Calculated properties

## B2AsSb (space group R3m), -1.5% uniaxial strain along [1-100]
PET-MAD-S 1.6 (machine-learned potential) results
strain energy: 2.908 meV per atom
applied uniaxial stress (σ > 0 for tension): -3.748 GPa

## Hg2GeSiAs4 (space group I-4, #82), -2% uniaxial strain along [001]
PET-OMat-S (machine-learned potential) results
strain energy: 1.279 meV per atom
applied uniaxial stress (σ > 0 for tension): -0.788 GPa

## Cs2P2SO5 (space group Imm2, #44), +2% biaxial strain in the (001) plane
DFT-PBEsol results
strain energy: 1.758 meV per atom
direction-averaged in-plane stress σip (positive for tension): 0.587 GPa

## TiSiC2 (space group P-4m2, #115), -1.5% uniaxial strain along [110], other dimensions held
DFT (LDA) results
strain energy: 2.429 meV per atom
applied uniaxial stress (σ > 0 for tension): -3.671 GPa

## Mg5Se2Te3 (space group I-4m2, #119), -1.6% uniaxial strain along [001]
DFT-r2SCAN results
strain energy: 0.505 meV per atom
applied uniaxial stress (σ > 0 for tension): -0.320 GPa

## InAl3PSb3 (space group R3m, #160), -3% uniaxial strain along [11-20], other dimensions held
PET-OMAD-S+D3(BJ) (machine-learned potential) results
strain energy: 7.915 meV per atom
applied uniaxial stress (σ > 0 for tension): -3.161 GPa

## CdHgSSe (space group Ima2, #46), +1% biaxial strain in the (001) plane
DFT-r2SCAN results
strain energy: 0.623 meV per atom
direction-averaged in-plane stress σip (positive for tension): 0.398 GPa

## magnesium metastannate (space group P21/m, #11), -2.4% uniaxial strain along [010], other dimensions held
BEEF-vdW results
strain energy: 6.130 meV per atom
applied uniaxial stress (σ > 0 for tension): -5.765 GPa

## wurtzite-stannite copper zinc tin sulphide, +1.2% biaxial strain in the (010) plane
DFT-r2SCAN results
strain energy: 2.340 meV per atom
direction-averaged in-plane stress σip (positive for tension): 1.586 GPa

## mercury(II) telluride (space group F-43m, #216), +2% uniaxial strain along [111], other dimensions held
SG4 results
strain energy: 2.857 meV per atom
applied uniaxial stress (σ > 0 for tension): 1.335 GPa

## Ga3AlP2As2 (space group Fmm2, #42), +5.4% shear strain between [010] and [001]
DFT-PBEsol results
strain energy: 11.44 meV per atom
tangential stress: 3.169 GPa

## Sr4ZrPb3O12 (space group P-1, #2), -1.6% biaxial strain in the (010) plane
DFT-PBEsol results
strain energy: 5.127 meV per atom
direction-averaged in-plane stress σip (positive for tension): -3.635 GPa